We ran r2SCAN+D3(BJ)-ATM on a neutral missing Zn atom (V_Zn) (site 7 of 7) in triclinic Zn7CdS6Se2 (#1) (32-atom supercell, elemental reference states) (remark: doubtful: it includes the strain energy of another functional's geometry) and found that its energy of formation is 4.4 eV.
We ran DFT-LDA on a neutral missing S atom (V_S) (next to 3 Al and 1 Ga) in a sheet of AlGaS3 (20-atom supercell, elemental reference states) (remark: doubtful: it includes the strain energy of another functional's geometry) and found that its energy of formation is 2.9 eV.
We ran r2SCAN meta-GGA on a neutral missing N atom (V_N) in cubic Ti4CN3 (#221) (N-rich limit) and found that its energy of formation is 3.1 eV.
When a neutral missing Mo atom (V_Mo) in orthorhombic MoBi2O6 (Mo-rich limit) is calculated with r2SCAN meta-GGA, the energy of formation is 11.2 eV.